Computed values

In₆AsSb₅ [P3m1] by r2SCAN → conventional cell volume (Z = 1) 409.5 Å³
Cu₂NiMn [I4/mmm] by r2SCAN → unit-cell volume (Z = 2) 94.40 Å³
SrBa₂AsN [Cmcm] by HSE06 → unit cell volume 586.2 Å³, number of atoms in the cell 20
BiB₃O₆ [R3] by r2SCAN → unit cell volume (hexagonal axes) 350.4 Å³, number of atoms in the cell 30, volume per atom 11.68 Å³
TiZrO₄ [I4₁/a] by PBE → conventional cell volume 263.7 Å³, number of atoms in the cell 24, volume per atom 10.99 Å³
Mn4PbGe [P4/nmm] by r2SCAN → conventional cell volume 207.4 Å³, number of atoms in the cell 12, volume per atom 17.28 Å³
Mo₂Nb₂SSe₇ [P3m1] by GFN1-xTB (tight binding) → volume of the unit cell (12 atoms) 221.2 Å³
spinel Rh₂MnO₄ by SevenNet-l3i5 (machine-learned potential) → volume of the unit cell (Z = 8) 671.8 Å³
Al₂PtTi [Fm3̄m] by r2SCAN+D3(BJ)-ATM → unit cell volume (Z = 4) 236.4 Å³, volume per atom 14.77 Å³
PdBa₄O₆ [R3̄c] by r2SCAN → conventional cell volume (hexagonal axes, Z = 6) 1150 Å³
AgBa₂LiAs₂ [P6̄m2] by PBEsol → unit-cell volume 158.8 Å³, number of atoms in the cell 6, volume per atom 26.47 Å³
zinc-blende AlP by SCAN → conventional cell volume 163.5 Å³, number of atoms in the cell 8, volume per atom 20.44 Å³
Al₂Si₂O₇ [P2₁/c] by r2SCAN → cell volume V 228.8 Å³, number of atoms in the cell 22
Ta2Mo3CN4 [P3m1] by PET-OMat-S (machine-learned potential) → conventional cell volume (10 atoms) 105.6 Å³, volume per atom 10.56 Å³
Ba₂GeSe₄ [Ama2] by SevenNet-0 (machine-learned potential) → conventional cell volume 946.3 Å³, number of formula units Z 4, volume per atom 33.80 Å³
VN [P6̄2m] by PBEsol → unit-cell volume 54.18 Å³, number of atoms in the cell 6
Al₇Ga [R3̄m] by LDA → unit-cell volume (hexagonal axes) 381.9 Å³, number of formula units Z 3
CsFrAt₂ [P4/mmm] by PET-MAD-S 1.6 (machine-learned potential) → volume of the conventional unit cell 234.5 Å³, number of atoms in the cell 4
Ni₃Pt₂CoMn₂ [Amm2] by PET-OMat-S (machine-learned potential) → unit-cell volume (Z = 2) 201.8 Å³, volume per atom 12.61 Å³
GdSbO2Br2 [P4mm] by r2SCAN+rVV10 → unit cell volume 117.5 Å³, number of formula units Z 1
Ni [Fm3̄m] by PBE+D3 → conventional cell volume 42.08 Å³, number of atoms in the cell 4, volume per atom 10.52 Å³
ZrHf₃P₄ [P3m1] by PET-OMAD-S (machine-learned potential) → volume of the unit cell 141.5 Å³, number of formula units Z 1
Mn7Fe16O32 [P-1] by HSE06 → conventional cell volume 606.6 Å³, number of atoms in the cell 55, volume per atom 11.03 Å³
SnRhS [P2₁/c] by SCAN → cell volume V 221.5 Å³, number of formula units Z 4, volume per atom 18.46 Å³